Computed values

| formula | space group | system | method | remark | result |
|---|---|---|---|---|---|
| Ruddlesden-Popper SrLa2Al2O7 | I4/mmm | O-site N, site 4e at 0 0 0.3 | r2SCAN with HSE06 band edges | further charges may be stable | E_ZPL (electron capture, initial charge 0) 2.48 eV; Franck–Condon relaxation energy on electron trapping by the 0 charge state 0.95 eV; average phonon energy for electron capture in charge state 0 54 meV; Huang–Rhys factor S (lower bound, electron capture, q = 0) 17.5; emission peak energy for radiative electron capture in charge state 0 1.54 eV |
| rhombohedral InTiSe2 | R3m | - | DFT (r2SCAN) | - | In-5s N(E_F) per eV per In atom 0.086; In-5p N(E_F) per eV per In atom 0.55; Ti-3d N(E_F) per eV per Ti atom 1.36; Se-4p N(E_F) per eV per Se atom 0.10 |
| SrFeN2 | P-1 | - | DFT (r2SCAN) | - | m_e* at 6° from [1−11] 1.8 m_0; m_e* at 20° from [111] 3.3 m_0; m_e* at 17° from [10−1] 27 m_0 |
| P63/mmc Cd(0001) on Fm-3m ThO2(111) | - | - | r2SCAN+rVV10 | - | smallest cross-interface atomic separation 2.33 Å; interface dipole barrier 0.533 eV |